DFT results

Compound & Symmetry & Theory & Conventional cell volume [Å³] & Number of atoms in the cell \\
\hline
Hg$_{3}$BeSeTe$_{3}$ & #25 & PBEsol & 236.4 & 8 \\